## PbF2(111) (Fm-3m)/InP(111)B (F-43m) junction, lattice match 2
r2SCAN+rVV10 with HSE06 band edges results
valence offset (film less substrate): -2.93 eV
conduction offset (film less substrate): 1.12 eV

## MgZn2O3 [P-3m1], neutral Zn antisite on the Mg site (Zn_Mg), 48-atom cell, chemical potentials of the pure elements
HSE06 results
remark: doubtful: it includes the strain energy of another functional's geometry
formation energy: 2.76 eV

## Ba2IrS6 [Fm-3m]
LDA results
remark: doubtful: it includes the strain energy of another functional's geometry
formation energy: -1.11 eV/atom

## Na3Bi3US8 [R-3m]
r2SCAN+rVV10 results
largest spin moment within a sphere: 1.90 μB

## CaZrO3 [R3c]
HSE06 results
computed band gap: 6.05 eV

## NiICl4 [C2/c]
r2SCAN+U+rVV10 results
site moments (Ni): 1.58 μB
site moments (I): -0.25 μB

## KBa2Bi3O9 [P-3m1]
r²SCAN results
net magnetic moment: 0.00 μB/atom

## NbRhGe [Pnma], holes in the valence band
HSE06+SOC results
Seebeck coefficient at 600 K (doping 1e+18 per cm³): 15 μV/K
Seebeck coefficient at 600 K (doping 1e+19 per cm³): 15 μV/K
Seebeck coefficient at 600 K (doping 1e+20 per cm³): 17 μV/K
Seebeck coefficient at 600 K (doping 1e+21 per cm³): 27 μV/K

## LaPdGa2Si [Imm2]
PBEsol results
remark: without LO-TO splitting
highest zone-center phonon frequency: 334 cm-1

## CaScB12 [P4/mmm]
r²SCAN results
plasma frequency: 3.03 eV
rms Fermi velocity: 5.92 ×10⁵ m/s
resistivity times mean free path: 32.3 ×10⁻¹⁶ Ω m²
lowest plasma frequency: 2.35 eV
highest plasma frequency: 3.31 eV
resistivity times mean free path along best axis: 27.0 ×10⁻¹⁶ Ω m²

## NbBr3F6 [P-1]
r2SCAN+rVV10 results
electron mass (at 11° from [111]): 2.4 m_e
electron mass (at 10° from [11−1]): 4.2 m_e
electron mass (at 10° from [1−10]): 17 m_e

## NiV2O6 [Amm2]
HSE06 results
sizes of the largest moments within atomic spheres (Ni): 1.69 μB

## NdNiSn [Pnma]
r²SCAN results
density: 8.21 g/cm³
energy above competing phases: -11 meV/atom
states at Fermi level: 0.78 per eV per atom

## Ba2Co5Ge4 [C2/m]
r²SCAN results
bulk modulus: 64 GPa

## Co2Ni2Pt [C2/m]
r²SCAN results
volume: 11.7 Å³/atom

## LiSrN [P4_2/mmc]
r2SCAN+rVV10 results
formation energy: -0.64 eV/atom